Computed values

derived from a search for surface states (r²SCAN) gives PbBi12O20 sillenite (remark: may differ on a face or cut of like energy) a surface band gap as a percentage of the bulk gap at the semi-local level of 91 %.